Within HSE06, KLiTe (P4/nmm, #129) (ε_[001] = +1%, uniaxial) is found to have a computed smallest direct gap of 3.224 eV. Within r2SCAN, Ba3Hf2O7 (I4/mmm, #139) is found to have an electronic permittivity of 4.16, a lowest optical vibration at Γ of 64 cm⁻¹, a highest vibration at Γ, with the longitudinal shift of 685 cm⁻¹ and a mean frequency of the polar vibrations of 149 cm⁻¹. Within DD-r2SCANH with spin-orbit coupling, Ra2AcTaO6 (R-3, #148) is found to have a computed band gap of 6.0 eV. Within PBEsol, LaI (lanthanum monoiodide) (P6_3/mmc, #194) is found to have a resistivity times mean free path, ρλ (in the basal plane) of 21.95 10⁻¹⁶ Ω m² and a resistivity times mean free path, ρλ (along c) of 43.04 10⁻¹⁶ Ω m². CrSeI (P4_2/mmc, #131) was studied in r2SCAN, where its density-of-states mass of the electrons equals 0.51 mₑ, its electron mass in the lightest direction equals 0.06 mₑ, its electron mass in the heaviest direction equals 4.50 mₑ, its electrons' distance to the next band at their edge equals 0.19 eV, its density-of-states mass of the holes equals 1.34 mₑ and its hole mass in the lightest direction equals 0.10 mₑ. Within PBE+D3(BJ), a 2D sheet of BiInSeTe2 (180°-twisted bilayer, Te-on-In stacking) is found to have a binding energy of the two layers of 0.401 J/m². Sm12Sc14Pt7 (Fm-3, #202) was studied in r2SCAN, where its volume equals 25 Å³ per atom. Within PBEsol+DMFT at 600 K, paramagnetic, Tl2NiMnO6 (R3, #146) (double counting: following, kelvin: 600) is found to have a paramagnet's gap by DMFT of 1.7 eV, a paramagnet's largest lasting local moment along one axis by DMFT of 3.0 μB and a largest instantaneous local moment along one axis by DMFT of 3.16 μB.